When TiCuZnAl (space group F-43m, cubic) is calculated with AM05, the ΔHf is -0.21 eV per atom.
When the (100) face of MgCu4In (space group F-43m, cubic) (Mg-terminated, with 2 Cu beneath and, on the other side, terminated by 2 Cu, with In beneath) is calculated with DFT (r2SCAN), the averaged surface energy E_surf is 1.39 J/m2 and the tensile surface stress averaged over both faces and all in-plane directions is 0.8 N/m.